{"formula": "bilayer with HfSe2 on top of PtSSe", "xc": "r²SCAN+rVV10 with HSE06 band edges", "remark": "this method failed a lab check: barrier for holes", "hole barrier from the lower sheet into the upper [eV]": -0.152}
{"formula": "LiTaIr2", "sg": "Fm-3m, No. 225", "xc": "DFT-r2SCAN", "plasmonic quality −ε1/ε2 at 633 nm": 0.33, "sunlight absorbed by an opaque piece [%]": 41, "daylight through a 10 nm film [%]": 30, "mean interband ε2 from 800 to 2500 nm": 53}